Calculated properties

YZrAs in P4/nmm by PBEsol => elastic constant C33 195.7 GPa, elastic constant C44 61.03 GPa, Poisson's ratio (Hill average) 0.275, longitudinal speed of sound in a polycrystal 5.126 km/s, transverse speed of sound in a polycrystal 2.856 km/s, elastic Debye temperature 339.8 K